Computed values

Within r2SCAN+rVV10 shifted to the HSE06 gap, Cs2LiPS4 (space group Fddd) is found to have a refractive index at 589 nm (along a) of 1.99, a refractive index at 589 nm (along b) of 1.96 and a refractive index at 589 nm (along c) of 1.96.